SrAl₂O₄ (space group C2); r²SCAN; volume of the unit cell: 386.7 Å³; number of formula units Z: 4
Re₂HgGa (space group P4/mmm); GGA-PBEsol; unit-cell volume (Z = 1): 62.86 Å³
Ra₂PdO₃ (space group Immm); HSE; volume of the conventional unit cell: 224.1 Å³; number of atoms in the cell: 12
RuCuAl (space group F4̄3m); GGA-PBE; unit cell volume: 183.0 Å³; number of formula units Z: 4
CoAgCu₃ (space group Imm2); EAM (force field) (remark: doubtful: it relaxed to a cell whose proportions differ from the given one's by over 8%); volume of the unit cell (Z = 2): 130.9 Å³
K₂YBiSeS₃ (space group Pm); GGA-PBEsol; conventional cell volume (8 atoms): 212.8 Å³; volume per atom: 26.60 Å³
BaSrHgSb₂ (space group Cmc2₁); HISS; unit-cell volume (20 atoms): 705.8 Å³
hexagonal TaSi₂; HSE; unit-cell volume (Z = 3): 129.4 Å³
La₂Au₄GaSb (space group R3̄m); GGA-PBEsol; cell volume (hexagonal axes, 24 atoms): 531.4 Å³; volume per atom: 22.14 Å³
Cs₂K₂MgIn₂As₄ (space group Pban); r2SCAN+rVV10; unit cell volume (44 atoms): 1386 Å³
NiCu₂Al₃ (space group R3̄m); r²SCAN; unit cell volume (hexagonal axes, 36 atoms): 469.8 Å³; volume per atom: 13.05 Å³
Cs₃Li₂Y₅O₁₀ (space group P3m1); r²SCAN; unit cell volume: 328.6 Å³; number of formula units Z: 1